Simulation summary

1. Ca2CuAl3 (P63/mmc): r²SCAN T_c assuming an effective Coulomb repulsion μ* of 0.10 0.00 K, T_c assuming an effective Coulomb repulsion μ* of 0.16 0.00 K
2. Ga3Pd2 (P-3m1, No. 164): r²SCAN T_c assuming an effective Coulomb repulsion μ* of 0.10 0.86 K, T_c assuming an effective Coulomb repulsion μ* of 0.16 0.17 K
3. ZrCuSiAs (P4/nmm): r²SCAN T_c assuming an effective Coulomb repulsion μ* of 0.10 0.00 K, T_c assuming an effective Coulomb repulsion μ* of 0.16 0.00 K
4. Al2CaZn2 (I4/mmm, No. 139): r²SCAN T_c assuming an effective Coulomb repulsion μ* of 0.10 0.17 K, T_c assuming an effective Coulomb repulsion μ* of 0.16 0.00 K
5. Ba2Mg17 (R-3m, No. 166): r²SCAN T_c assuming an effective Coulomb repulsion μ* of 0.10 0.36 K, T_c assuming an effective Coulomb repulsion μ* of 0.16 0.00 K
6. Al2Hf6N (Fm-3m, No. 225): r²SCAN T_c assuming an effective Coulomb repulsion μ* of 0.10 11 K, T_c assuming an effective Coulomb repulsion μ* of 0.16 7.2 K
7. CeMg2Si2-type As2BaPd2: r²SCAN T_c assuming an effective Coulomb repulsion μ* of 0.10 0.61 K, T_c assuming an effective Coulomb repulsion μ* of 0.16 0.12 K
8. L12 Rh3V: r²SCAN T_c assuming an effective Coulomb repulsion μ* of 0.10 0.00 K, T_c assuming an effective Coulomb repulsion μ* of 0.16 0.00 K
9. AgCa3Cu (P21/m, No. 11): r²SCAN T_c assuming an effective Coulomb repulsion μ* of 0.10 0.00 K, T_c assuming an effective Coulomb repulsion μ* of 0.16 0.00 K
10. PtSiSr (P213, No. 198): r²SCAN T_c assuming an effective Coulomb repulsion μ* of 0.10 0.00 K, T_c assuming an effective Coulomb repulsion μ* of 0.16 0.00 K
11. Ta3W (Immm, No. 71): r²SCAN T_c assuming an effective Coulomb repulsion μ* of 0.10 2.4 K, T_c assuming an effective Coulomb repulsion μ* of 0.16 0.83 K